{"compound": "monoclinic ordered Ga0.75Al0.25N", "space_group": "Cm, no. 8", "method": "GFN1-xTB (tight binding)", "volume of the conventional unit cell [Å³]": 204.8, "number of atoms in the cell": 16}
{"compound": "monoclinic BaYNiO4", "space_group": "P21/m, no. 11", "method": "r2SCAN+U", "volume of the conventional unit cell (Z = 10) [Å³]": 925.4, "volume per atom [Å³]": 13.22}
{"compound": "tetragonal TiAu2Sn", "space_group": "P4/mmm, no. 123", "method": "PET-OMAD-S (machine-learned potential)", "unit-cell volume [Å³]": 71.11, "number of atoms in the cell": 4, "volume per atom [Å³]": 17.78}
{"compound": "Ba2CeSnO6", "space_group": "P4/mmm", "method": "PBEsol", "unit cell volume [Å³]": 156.3, "number of formula units Z": 1}
{"compound": "trigonal Hf10AuSn7", "space_group": "P-31m, no. 162", "method": "r²SCAN", "unit cell volume [Å³]": 383.6, "number of atoms in the cell": 18}
{"compound": "CuBSe2", "space_group": "C2/m", "method": "GAM", "unit cell volume [Å³]": 333.8, "number of formula units Z": 4}
{"compound": "monoclinic SiGeO4", "space_group": "Cc, no. 9", "method": "r2SCAN-L", "unit-cell volume [Å³]": 370.9, "number of formula units Z": 4}
{"compound": "monoclinic ordered BiSbSe0.5S1.5Te", "space_group": "Pm, no. 6", "method": "PBE+D3(BJ)", "cell volume [Å³]": 275.8, "number of atoms in the cell": 10}
{"compound": "orthorhombic TiTaPtAl3", "space_group": "Amm2, no. 38", "method": "HSE06", "conventional cell volume [Å³]": 186.9, "number of formula units Z": 2}
{"compound": "rhombohedral Na2Zn3ScF12", "space_group": "R-3m, no. 166", "method": "r²SCAN", "volume of the conventional unit cell (hexagonal axes) [Å³]": 857.5, "number of atoms in the cell": 54, "volume per atom [Å³]": 15.88}
{"compound": "trigonal AlIn5P6", "space_group": "P-31m, no. 162", "method": "r²SCAN", "unit cell volume (12 atoms) [Å³]": 243.2}
{"compound": "cubic Cs2NaCoF6", "space_group": "Fm-3m, no. 225", "method": "r2SCAN+rVV10", "cell volume (Z = 4) [Å³]": 639.2, "volume per atom [Å³]": 15.98}
{"compound": "cubic AgCu7", "space_group": "Fm-3m, no. 225", "method": "WC", "unit-cell volume [Å³]": 386.5, "number of atoms in the cell": 32}
{"compound": "Fe2PAsSe6", "space_group": "Cm", "method": "rev-vdW-DF2", "volume of the unit cell [Å³]": 411.7, "number of atoms in the cell": 20}
{"compound": "DyCuS2", "space_group": "R-3m", "method": "rev-vdW-DF2", "conventional cell volume (hexagonal axes) [Å³]": 225.2, "number of formula units Z": 3, "volume per atom [Å³]": 18.77}
{"compound": "tetragonal Hg2OTe", "space_group": "I-42d, no. 122", "method": "PBEsol", "unit cell volume (Z = 4) [Å³]": 392.6}